Computed values

Crystal & Space group & Method & Result \\
\hline
orthorhombic VIBr3 & Pmn21 & r2SCAN+U+rVV10 & saturation magnetic polarisation J_s 0.066 T \\
Gd2V2O7 & Fd-3m & r2SCAN+U & saturation magnetic polarisation J_s 0.18 T \\
monoclinic YCeC2Br2 & Cm & r2SCAN+rVV10 & saturation magnetic polarisation J_s 0.082 T; spin polarization ratio at the Fermi level 16 % \\
CaMnIrSi2 & I-4m2 & r²SCAN & saturation magnetic polarisation J_s 0.38 T; spin polarization ratio at the Fermi level 7 % \\
V5Mn4Fe & P4/mmm & r²SCAN & saturation magnetic polarisation J_s 0.15 T; spin polarization ratio at the Fermi level 3 % \\
rhombohedral AlZn3K2F12 & R-3m & r²SCAN & saturation magnetic polarisation J_s 0.042 T; spin polarization ratio at the Fermi level -14 % \\
tetragonal Pt4Pd4Rh & I4/mmm & r²SCAN & saturation magnetic polarisation J_s 0.40 T; spin polarization ratio at the Fermi level -53 % \\
tetragonal CuY8Ge5 & I-4 & r²SCAN & saturation magnetic polarisation J_s 0.029 T; spin polarization ratio at the Fermi level 18 % \\
hexagonal Eu4OBr6 & P63mc & r2SCAN+rVV10 & saturation magnetic polarisation J_s 1.07 T \\
orthorhombic ReBi2O6 & Aea2 & r²SCAN & saturation magnetic polarisation J_s 0.052 T; spin polarization ratio at the Fermi level 85 % \\
orthorhombic In2Sc5Y & Pbam & r²SCAN & saturation magnetic polarisation J_s 0.23 T; spin polarization ratio at the Fermi level 72 % \\